With r2SCAN+D3(BJ)-ATM, we obtain for MgCdSnSe2S (Cm) a volume of the unit cell of 539.0 Å³ and a number of formula units Z of 4. With r2SCAN+D3(BJ), we obtain for half-Heusler lithium zinc phosphide a volume of the unit cell (Z = 4) of 181.5 Å³.